First-principles data

Crystal & Space group & System & Functional & Remark & Result \\
\hline
tetragonal Al$_{2}$N$_{3}$Sc & I-4m2 & at 2.5 GPa & PBEsol & without LO-TO splitting & maximum zone-center phonon frequency (no LO-TO splitting) 756 cm^-1 \\
rhombohedral AsCa$_{2}$I & R-3m & calculated at 300 K & r2SCAN+rVV10 & - & κ$_{L}$,a 2.9 W/m-K; b-axis lattice thermal conductivity 2.9 W/m-K; lattice thermal conductivity along the c axis 1.6 W/m-K \\
trigonal Cl$_{18}$CsErTa$_{6}$ & P-31c & - & r2SCAN+rVV10 & - & Cs 5p PDOS per atom integrated over occupied states 6.0; band center ε_5p − E$_{VBM}$ of occupied Cs states -9.10 eV; Er 5d PDOS per atom integrated over occupied states 1.6; Ta 5d PDOS per atom integrated over occupied states 3.5; band center ε_5d − E$_{VBM}$ of occupied Ta states -3.39 eV; Cl 3p PDOS per atom integrated over occupied states 5.4 \\
monoclinic Ba$_{2}$CaSr$_{3}$ & C2/c & - & r2SCAN & - & mean atomic volume 58.4 Å^3/atom \\